DFT results

Compound, Space group, Method, Volume of the conventional unit cell (hexagonal axes) [Å³], Number of atoms in the cell
HfSHBr, R3m, HSE06+D3, 212.6, 12